Ba2AgCu (space group P4/mmm)
functional: GGA-PBEsol
DOS near E_F (about ±0.2 eV): 0.953 states/eV per atom
Voigt–Reuss–Hill shear modulus: 13.27 GPa
Young's modulus (Voigt–Reuss–Hill average): 34.35 GPa
elastic constant C11: 43.09 GPa
elastic constant C12: 19.48 GPa
elastic constant C13: 20.02 GPa

trigonal CoIr2Sc3(10-10) surface (space group P-3m1, No. 164), 7.7 Å thin film
functional: HISS
DOS near E_F (about ±0.2 eV): 0.315 states/eV per atom
spin polarization near E_F: 11.95 %
largest local spin magnetic moment μ_spin: 1.763 μB

orthorhombic Co2N (space group Pnnm, No. 58), biaxially strained by +1.6% in the (001) plane
functional: LDA (VWN)
DOS near E_F (about ±0.2 eV): 0.890 states/eV per atom

monoclinic Mo2WNb2S10 (space group Cm, No. 8), 2D slab, layer count 2
functional: r2SCAN+D3(BJ)
DOS near E_F (about ±0.2 eV): 0.327 states/eV per atom

AlNb2C MAX phase
functional: optPBE-vdW
DOS near E_F (about ±0.2 eV): 0.412 states/eV per atom

tetragonal Ru3WMo4 (space group P4/mmm, No. 123), with the lattice vectors of Ti4WRu3
functional: HSE06 hybrid DFT
DOS near E_F (about ±0.2 eV): 1.206 states/eV per atom

Mn2SnS4 (space group Cmmm), +2.25% shear strain between [010] and [100]
functional: GGA-PBEsol
DOS near E_F (about ±0.2 eV): 0.119 states/eV per atom
largest local spin magnetic moment μ_spin: 4.110 μB
strain energy: 1.102 meV/atom
shear component of the stress tensor: 0.835 GPa

monoclinic Lu6Te2S (space group C2/m, No. 12)
functional: r2SCAN meta-GGA
DOS near E_F (about ±0.2 eV): 1.026 states/eV per atom

trigonal TaTiSi3C5 (space group P3m1, No. 156)
functional: GGA-PBEsol
DOS near E_F (about ±0.2 eV): 0.411 states/eV per atom
Voigt–Reuss–Hill shear modulus: 87.93 GPa
Young's modulus (Voigt–Reuss–Hill average): 230.2 GPa
elastic constant C11: 372.6 GPa
elastic constant C12: 120.3 GPa
elastic constant C13: 114.0 GPa

Co3NiGa2 (space group P-3m1), on the lattice of Rh3NiGa2
functional: BEEF-vdW
DOS near E_F (about ±0.2 eV): 1.118 states/eV per atom
spin polarization near E_F: -52.17 %
largest local spin magnetic moment μ_spin: 1.205 μB

trigonal Pb3Sn3Si2 (space group P3m1, No. 156), biaxially strained by +0.5% in the (0001) plane
functional: r2SCAN meta-GGA
DOS near E_F (about ±0.2 eV): 0.184 states/eV per atom
strain energy: 0.334 meV/atom
mean in-plane stress σ_∥ (positive = tensile): 0.387 GPa

orthorhombic TiSi2 (space group Cmcm, No. 63), with the lattice vectors of ZrSi2
functional: GGA-PBEsol
DOS near E_F (about ±0.2 eV): 0.329 states/eV per atom
Drude plasma energy ħω_p averaged over directions: 2.853 eV
directionally averaged resistivity–mean free path product: 25.78 10⁻¹⁶ Ω m²
measured: unstrained TiSi2 (Fddd): plasma energy 4.2 eV (optical)

Ir4Cd4AlB (space group C2/m), on the lattice of Ir4In4AlB
functional: BEEF-vdW
DOS near E_F (about ±0.2 eV): 0.363 states/eV per atom

tetragonal Pd5Sc4Ca (space group P4/mmm, No. 123)
functional: DFT-LDA
DOS near E_F (about ±0.2 eV): 0.592 states/eV per atom

hexagonal Co7Ti (space group P-6m2, No. 187), biaxially strained by +0.75% in the (0001) plane
functional: v2-sregTM
remark: doubtful
DOS near E_F (about ±0.2 eV): 1.022 states/eV per atom
spin polarization near E_F: -63.02 %
largest local spin magnetic moment μ_spin: 1.632 μB

trigonal Ti2WTa2C5 (space group P3m1, No. 156)
functional: WC
DOS near E_F (about ±0.2 eV): 0.587 states/eV per atom

Ta3Pt (space group Cmmm), at 8 GPa
functional: optB88-vdW
DOS near E_F (about ±0.2 eV): 0.931 states/eV per atom
⟨v_F⟩: 4.085 10⁵ m/s

trigonal Pb2Sn6O (space group P-3m1, No. 164)
functional: GGA-PBEsol
DOS near E_F (about ±0.2 eV): 0.583 states/eV per atom

trigonal Ru3W2Ta4 (space group P-3m1, No. 164)
functional: DFT-LDA
DOS near E_F (about ±0.2 eV): 0.932 states/eV per atom

hexagonal HgTe (space group P63/mmc, No. 194), 4 GPa
functional: vdW-DF2
remark: doubtful
DOS near E_F (about ±0.2 eV): 0.523 states/eV per atom

NbRh5 (space group Cmmm)
functional: r2SCAN meta-GGA
DOS near E_F (about ±0.2 eV): 0.759 states/eV per atom

hexagonal SnTi4PN2 (space group P-6m2, No. 187)
functional: DFT-LDA
DOS near E_F (about ±0.2 eV): 0.549 states/eV per atom

orthorhombic AgF2 (space group Immm, No. 71)
functional: vdW-DF-cx
DOS near E_F (about ±0.2 eV): 0.838 states/eV per atom
⟨v_F⟩: 1.475 10⁵ m/s

cubic SnCoRuMn(110) surface (space group F-43m, No. 216), 8.6 Å thin film
functional: DFT-LDA
DOS near E_F (about ±0.2 eV): 1.096 states/eV per atom
spin polarization near E_F: 38.57 %
largest local spin magnetic moment μ_spin: 3.159 μB